DFT results

Within DFT-r2SCAN, KLa2Cu2As3 (R3m) is found to have a total spin moment of 0.00 μB per formula unit.

Within DFT-r2SCAN, F9 Hg2 K1 Rb3 (P-3m1, No. 164) is found to have a total magnetic moment of 1.00 μB per formula unit.

Within DFT-PBEsol, Co3NiBeB3 (Pmc21) is found to have a total spin moment per formula unit of 0.00 μB.

La1 Ni4 Pd1 (Cmmm, No. 65) was studied in MVS, where its magnetic moment equals 1.75 μB/formula unit.

Within DFT-PBE, NaAlI2Cl2 (P3121) is found to have a magnetic moment of 0.00 μB per formula unit.

Within DFT-HSE06, Cu2 Ge2 Np1 (I4/mmm, No. 139) (remark: other calculations of this phase find no net moment) is found to have a net moment per formula unit of 3.84 μB.

Within DFT-r2SCAN, ErHPo (P-6m2) (remark: 4f moments left out) is found to have a total magnetic moment of 0.00 μB per formula unit.

B2 NiMn was studied in DFT-r2SCAN, where its total spin moment equals 4.77 μB per formula unit.